ThCoBC (space group P4/nmm) by r2SCAN meta-GGA => unit cell volume 104.1 Å³, number of formula units Z 2
Ta₃Au (space group Cmmm) by HSEsol => unit cell volume (8 atoms) 138.5 Å³